{"compound": "NiMg3", "space_group": "P42/mnm, #136", "method": "r²SCAN", "energy width ΔE of the hyperbolic window [eV]": 0.00, "interband ε2 averaged over 800–2500 nm": 36}
{"compound": "Ga2Rh7Sr3", "space_group": "R-3m, #166", "method": "r²SCAN", "energy width ΔE of the hyperbolic window [eV]": 0.00, "interband ε2 averaged over 800–2500 nm": 57}
{"compound": "KFrTe4", "space_group": "P4/mmm, #123", "method": "r2SCAN+rVV10", "energy width ΔE of the hyperbolic window [eV]": 3.74, "interband ε2 averaged over 800–2500 nm": 3.4}
{"compound": "InLaSr2", "space_group": "P4mm, #99", "method": "r²SCAN", "energy width ΔE of the hyperbolic window [eV]": 0.00, "interband ε2 averaged over 800–2500 nm": 31}
{"compound": "Rh7Y3P2", "space_group": "Cmmm, #65", "method": "r²SCAN", "energy width ΔE of the hyperbolic window [eV]": 0.00, "interband ε2 averaged over 800–2500 nm": 39}
{"compound": "Al2AgTa", "space_group": "P4/mmm, #123", "method": "r²SCAN", "energy width ΔE of the hyperbolic window [eV]": 0.00, "interband ε2 averaged over 800–2500 nm": 40}
{"compound": "Pd5RuY6", "space_group": "Cmmm, #65", "method": "r²SCAN", "energy width ΔE of the hyperbolic window [eV]": 0.00, "interband ε2 averaged over 800–2500 nm": 21}
{"compound": "Sn2AgY", "space_group": "P4/mmm, #123", "method": "r²SCAN", "energy width ΔE of the hyperbolic window [eV]": 0.00, "interband ε2 averaged over 800–2500 nm": 44}
{"compound": "Ga6In", "space_group": "P4/nbm, #125", "method": "r²SCAN", "energy width ΔE of the hyperbolic window [eV]": 0.00, "interband ε2 averaged over 800–2500 nm": 121}
{"compound": "GaNi7Ca2P3", "space_group": "I-4m2, #119", "method": "r²SCAN", "energy width ΔE of the hyperbolic window [eV]": 0.18, "interband ε2 averaged over 800–2500 nm": 33}
{"compound": "Sc2Zn", "space_group": "Pnma", "method": "r²SCAN", "energy width ΔE of the hyperbolic window [eV]": 0.00, "interband ε2 averaged over 800–2500 nm": 39}
{"compound": "Cs2HgCl", "space_group": "Cmcm", "method": "r2SCAN+rVV10", "energy width ΔE of the hyperbolic window [eV]": 1.02, "interband ε2 averaged over 800–2500 nm": 3.2}
{"compound": "ScZr3Mo8", "space_group": "R3m", "method": "r²SCAN", "energy width ΔE of the hyperbolic window [eV]": 0.00, "interband ε2 averaged over 800–2500 nm": 46}
{"compound": "BiSnIn6", "space_group": "P4/mmm, #123", "method": "r²SCAN", "energy width ΔE of the hyperbolic window [eV]": 0.00, "interband ε2 averaged over 800–2500 nm": 70}
{"compound": "InZn7Ba2", "space_group": "P-4m2, #115", "method": "r²SCAN", "energy width ΔE of the hyperbolic window [eV]": 0.00, "interband ε2 averaged over 800–2500 nm": 33}
{"compound": "In4Au2La", "space_group": "Pnma, #62", "method": "r²SCAN", "energy width ΔE of the hyperbolic window [eV]": 0.00, "interband ε2 averaged over 800–2500 nm": 45}